crystal	symmetry	method	formation energy [eV per atom]
ordered Cd0.875Zn0.125S0.75Se0.25	P3m1, no. 156	DFT-r2SCAN	-0.8
ScBiNa2S4	P2/m, no. 10	DFT-r2SCAN	-1.4
Cu9ZrHf2	R-3m, no. 166	DFT-r2SCAN	-0.1
Fe2Sr3O5	Immm, no. 71	r2SCAN+U	-2.5
Co7Mn2Hf3	R-3m, no. 166	DFT-r2SCAN	-0.2
SnNb2B3	Cmmm, no. 65	DFT-r2SCAN	-0.6
Ni3Tl2S2	R-3m	r2SCAN+rVV10	-0.3
FeReGe	P6_3/mmc, no. 194	MACE-MPA-0 (machine-learned potential)	0.2
HfCoCuS4	Imma, no. 74	DFT-r2SCAN	-1.0
Sn4NiDy	Cmmm, no. 65	DFT-r2SCAN	-0.3
RhNi3La2	R-3m, no. 166	DFT-r2SCAN	-0.4
aluminum monoselenide	R3m, no. 160	HSE06+D3(BJ)	-0.8